Within DFT (r2SCAN), RbBO2 (Fd-3m, No. 227) is found to have a cell volume V (Z = 8) of 341.8 Å³.
Within DFT (r2SCAN), TaRhZn2 (P4mm, No. 99) is found to have a cell volume V of 59.08 Å³ and a number of formula units Z of 1.
Pb2GaCl7 (Cmc2_1, No. 36) was studied in r2SCAN+rVV10, where its cell volume V (Z = 4) equals 1122 Å³ and its volume per atom equals 28.06 Å³.
C4H3N3O4Zn (Pca2_1, No. 29) was studied in r2SCAN+rVV10, where its cell volume V equals 677.4 Å³ and its number of atoms in the cell equals 60.
Within r2SCAN+rVV10, CuMoI4 (Pmc21) is found to have a cell volume V of 388.9 Å³ and a number of formula units Z of 2.
Ba2SmSbO6 (Fm-3m) was studied in DFT (r2SCAN), where its cell volume V equals 622.0 Å³ and its number of formula units Z equals 4.
Within r2SCAN+U, Cu2CoSiO5 (C2/m, No. 12) is found to have a cell volume V of 425.5 Å³ and a number of formula units Z of 4.
MnFeCo2Ni4 (Pmm2, No. 25) was studied in MACE-MPA-0 (machine-learned potential), where its cell volume V (8 atoms) equals 91.04 Å³.
Within MACE-MPA-0 (machine-learned potential), RuAl2 (I4/mmm, No. 139) is found to have a cell volume V of 82.72 Å³, a number of formula units Z of 2 and a volume per atom of 13.79 Å³.
NbC (F-43m, No. 216) was studied in DFT (PBE), where its cell volume V (8 atoms) equals 113.5 Å³ and its volume per atom equals 14.19 Å³.
Within r2SCAN+rVV10, Ni3V2O8 (Cmce, No. 64) is found to have a cell volume V (52 atoms) of 541.3 Å³.
Within PBE+D3(BJ), WMoS4 (C2/m, No. 12) is found to have a cell volume V of 416.1 Å³ and a number of formula units Z of 4.
BaTeCl (C2/m, No. 12) was studied in hybrid DFT (HSE06), where its cell volume V equals 418.3 Å³, its number of atoms in the cell equals 12 and its volume per atom equals 34.86 Å³.
Within PBE+D3(BJ), SnSiO4 (C222_1, No. 20) is found to have a cell volume V of 372.5 Å³ and a number of formula units Z of 4.
fcc Rh was studied in DFT (PBEsol), where its cell volume V (4 atoms) equals 54.14 Å³.
Within r2SCAN+rVV10+SOC, SnGe3Pb6 (I-4m2, No. 119) is found to have a cell volume V of 690.9 Å³, a number of atoms in the cell of 20 and a volume per atom of 34.55 Å³.